DFT results

At the r2SCAN+rVV10 level, Ba4SbAsO (I4mm) shows a mean phonon frequency (Ba) of 78 cm-1, a mean phonon frequency (Sb) of 83 cm-1, a mean phonon frequency (As) of 102 cm-1 and a mean phonon frequency (O) of 282 cm-1.

At the DFT-r2SCAN level, Ba2GeN2 (Cmce) shows a mean phonon frequency (Ba) of 89 cm-1, a mean phonon frequency (Ge) of 174 cm-1 and a mean phonon frequency (N) of 349 cm-1.

At the DFT-r2SCAN level, beta-oxovanadium(V) phosphate shows a mean phonon frequency (V) of 370 cm-1, a mean phonon frequency (P) of 629 cm-1 and a mean phonon frequency (O) of 507 cm-1.

At the r2SCAN+rVV10 level, AgC2N3 (silver(I) dicyanamide) (P3121) shows a mean phonon frequency (Ag) of 87 cm-1, a mean phonon frequency (C) of 843 cm-1 and a mean phonon frequency (N) of 587 cm-1.

According to DFT-r2SCAN, La2Cu2O5 (C2/m) has a mean phonon frequency (La) of 136 cm-1, a mean phonon frequency (Cu) of 213 cm-1 and a mean phonon frequency (O) of 363 cm-1.

According to DFT-r2SCAN, CaB2S4 (Cccm) has a mean phonon frequency (Ca) of 157 cm-1, a mean phonon frequency (B) of 603 cm-1 and a mean phonon frequency (S) of 283 cm-1.

According to r2SCAN+rVV10, NaErCl4 (P2/c) has a mean phonon frequency (Na) of 157 cm-1, a mean phonon frequency (Er) of 107 cm-1 and a mean phonon frequency (Cl) of 160 cm-1.

According to r2SCAN+U, Ni2P5O15 (P2/c) has a mean phonon frequency of 510 cm-1, a Debye temperature of the mean phonon frequency of 978 K, a widest phonon gap of 91 cm-1, a zero point energy of 94.8 meV/atom and an isochoric specific heat at 298 K of 0.684 J/(g K).

According to DFT-r2SCAN, Ba5Ta4O15 (P-3m1) has a mean phonon frequency (Ba) of 109 cm-1, a mean phonon frequency (Ta) of 180 cm-1 and a mean phonon frequency (O) of 411 cm-1.

At the DFT-r2SCAN level, K2S2O5 (P21/m) shows a mean phonon frequency (K) of 121 cm-1, a mean phonon frequency (S) of 526 cm-1 and a mean phonon frequency (O) of 433 cm-1.

At the r2SCAN+U level, PdVF6 (P-1) shows a mean phonon frequency (Pd) of 156 cm-1, a mean phonon frequency (V) of 361 cm-1 and a mean phonon frequency (F) of 301 cm-1.

According to r2SCAN+rVV10, Tl2GeS3 (P-1) has a mean phonon frequency (Tl) of 41 cm-1, a mean phonon frequency (Ge) of 206 cm-1 and a mean phonon frequency (S) of 213 cm-1.

According to DFT-r2SCAN, CaRuO4 (P-1) has a mean phonon frequency (Ca) of 198 cm-1, a mean phonon frequency (Ru) of 253 cm-1 and a mean phonon frequency (O) of 423 cm-1.

At the DFT-r2SCAN level, BiInGa2S6 (C2/c) shows a mean phonon frequency (Bi) of 77 cm-1, a mean phonon frequency (In) of 105 cm-1, a mean phonon frequency (Ga) of 175 cm-1 and a mean phonon frequency (S) of 232 cm-1.

At the DFT-r2SCAN level, CaBi2O6 (P-31m) shows a mean phonon frequency (Ca) of 191 cm-1, a mean phonon frequency (Bi) of 152 cm-1 and a mean phonon frequency (O) of 406 cm-1.

According to r2SCAN+rVV10, Ca3Te2S (P-3m1) has a mean phonon frequency (Ca) of 169 cm-1, a mean phonon frequency (Te) of 98 cm-1 and a mean phonon frequency (S) of 186 cm-1.

At the DFT-r2SCAN level, SrZrTeO6 (P-31c) shows a mean phonon frequency (Sr) of 124 cm-1, a mean phonon frequency (Zr) of 220 cm-1, a mean phonon frequency (Te) of 253 cm-1 and a mean phonon frequency (O) of 447 cm-1.

At the DFT-r2SCAN level, La2Si3O9 (P63/m) shows a mean phonon frequency (La) of 130 cm-1, a mean phonon frequency (Si) of 591 cm-1 and a mean phonon frequency (O) of 482 cm-1.

According to r2SCAN+U, Cr(SO4)F (C2/c) has a mean phonon frequency (Cr) of 321 cm-1, a mean phonon frequency (S) of 697 cm-1, a mean phonon frequency (O) of 533 cm-1 and a mean phonon frequency (F) of 331 cm-1.

According to r2SCAN+rVV10, C20H20CoN2O8 (P-1) has a mean phonon frequency (N) of 726 cm-1, a mean phonon frequency (H) of 1674 cm-1, a mean phonon frequency (Co) of 203 cm-1, a mean phonon frequency (C) of 872 cm-1 and a mean phonon frequency (O) of 496 cm-1.